formula & theory & remark & result \\
\hline
tetragonal K$_{2}$HgO$_{2}$(101) on tetragonal MgF$_{2}$(100), fit 2 & r2SCAN+rVV10 & - & work of separation 0.399 J/m²; shortest distance across 2.01 Å; interface dipole -3.12 eV \\
P4/mmm TiAlN2(001) [rock salt (100)] on Fm-3m HfN(100) & r2SCAN+rVV10 & - & work of separation 1.63 J/m²; shortest distance across 2.16 Å; contact potential -0.57 eV \\
tetragonal PbTiO$_{3}$(100) on rhombohedral InGaZnO$_{4}$(11$\bar{2}$0) & r2SCAN+rVV10 & - & work of separation 1.83 J/m²; shortest distance across 1.98 Å; interface dipole -0.180 eV \\
Amm2 KNbO3(010) on P43212 Cu2S(100) & r2SCAN+rVV10 & - & work of separation 0.79 J/m²; shortest distance across 1.93 Å; interface dipole -0.76 eV \\
Au(001) on HfO2(−111) (baddeleyite structure) & r2SCAN+rVV10 & this method failed a lab check: a work of adhesion's change between two substrates & work of separation 0.850 J/m²; work of adhesion (at most twice the metal's surface energy) 0.853 J/m²; contact angle 113 degrees \\
rhombohedral Al$_{2}$O$_{3}$(0001) on cubic PbS(111) & r2SCAN+rVV10 & - & work of separation 0.929 J/m²; shortest distance across 2.28 Å; interface dipole 0.0124 eV \\
tetragonal Nb$_{5}$Si$_{3}$(110) on cubic ZrO$_{2}$(110) & r2SCAN+rVV10 & this method failed a lab check: work of separation & work of separation 2.05 J/m² \\
tetragonal Bi$_{2}$O$_{2}$Se(101) on tetragonal Ba$_{2}$PbO$_{4}$(001) & r2SCAN+rVV10 & - & work of separation 0.75 J/m²; shortest distance across 2.29 Å; interface dipole 1.50 eV \\
bcc Mo(110) on hcp Er(0001) & r2SCAN+rVV10 & - & work of separation 3.66 J/m²; shortest distance across 2.78 Å; contact potential 1.32 eV \\
Cr(110) coating on CaF$_{2}$(110) & r2SCAN+rVV10 & this method failed a lab check: a work of adhesion's change between two substrates & work of separation 0.72 J/m²; work of adhesion (at most twice the metal's surface energy) 0.72 J/m²; contact angle 140 degrees \\
tetragonal ZnSnP$_{2}$(110) on tetragonal AlInP$_{2}$(100) [zincblende (110)] & r2SCAN+rVV10 & - & work of separation 2.04 J/m²; shortest distance across 2.36 Å; interface dipole -0.00146 eV \\
fcc Cu(111) on tetragonal AgAlS$_{2}$(101) & r2SCAN+rVV10 & this method failed a lab check: work of separation & work of separation 1.49 J/m² \\
tetragonal CoPt(100) on cubic CeO$_{2}$(110) & r2SCAN+rVV10 & this method failed a lab check: work of separation & work of separation 2.42 J/m² \\
tetragonal Bi$_{2}$O$_{2}$Se(103) on cubic PbSe(111) & r2SCAN+rVV10 & - & work of separation 0.36 J/m²; shortest distance across 2.46 Å \\
monoclinic As$_{2}$Te$_{3}$(001) on orthorhombic BaZnF$_{4}$(110) & r2SCAN+rVV10 & - & work of separation 0.381 J/m²; shortest distance across 3.02 Å; interface dipole 0.520 eV \\
cubic TiN(100) on tetragonal Ba$_{4}$Sb$_{2}$O(001) & r2SCAN+rVV10 & this method failed a lab check: work of separation & work of separation 0.584 J/m² \\